Simulation summary

compound	space group	case	theory	result
G-phase Ti6Ni7Al16	-	(1 1 1) face, 3 Al termination above Ni4Al2	r2SCAN	vacuum work function 4.5 eV
RbKSiS3	C2/m	-	HSE06	calculated smallest direct gap 3.92 eV; calculated band gap in the presence of spin-orbit coupling 3.84 eV
hexagonal YSi2(11-20) on top of face-centered cubic Rh(111)	-	-	r2SCAN+rVV10	ideal work of separation (W_sep) 4.05 J m-2; minimum interfacial distance 2.29 Å; ΔΦ (film relative to the substrate) -1.39 eV
BaYCuS3	Cmcm	-	r2SCAN+rVV10	mean atomic volume 23 A^3/atom